Computed values

According to r2SCAN, Ga2Se5 (C2/c, no. 15) has a net magnetic moment of 0.00 μB/atom. According to r2SCAN, Li2US4 (Imma, no. 74) has an energy above hull of 112 meV/atom, a cohesive energy of 4.29 eV/atom, a density of 4.17 g/cm³ and a formation energy with spin-orbit coupling of -1.397 eV/atom. At the r²SCAN shifted to the HSE06 gap + spin-orbit coupling level, Na3IrH6 (Pnma, no. 62) shows an onset of direct absorption at 1 per μm of 4.90 eV, a calculated onset above band gap of 0.57 eV, an onset of direct absorption at 10 per μm of 5.65 eV, a direct absorption at 589 nm of 0.00 per μm and an efficiency of an ideal solar cell 0.5 μm thick by direct absorption of 0.0 %. At the PBEsol+DMFT at 600 K with a fixed double counting level, MgMn2C (P63/mmc, no. 194) (double counting: fixed, bands: pbesol, kelvin: 600) shows a magnetic ions' share of the states at the poorer edge of the gap by DMFT, taken as 0 if there is no gap or a wide band sets it of 0.00 %. At the r²SCAN+U level, BaLa2NiO5 (Immm) shows a bulk over shear modulus of 2.26, a longitudinal sound speed of 5.41 km/s, a transverse sound speed of 2.85 km/s, a mean sound speed of 3.19 km/s, a Debye temperature of 381 K and a minimum lattice thermal conductivity of 1.0 W/(m K). At the HISS+SOC level, dihafnium sulfide (Hf2S) (P-3m1, no. 164) shows a calculated band gap of 0.00 eV. According to HSE03, the (010) surface of Ni3Te2Se4 (C2/m) (5.5 Å film) has a density of states within about 0.2 eV of the Fermi level of 0.488 states/eV per atom. According to r2SCAN, iridium-193 Mössbauer spectra of YIrIn (P-62m, no. 189) has a mean isomer shift against Ir metal of 1.04 mm/s.